Simulation summary

orthorhombic scandium(III) molybdate | DFT-HSE06 | magnetic moment: 0.00 μB per formula unit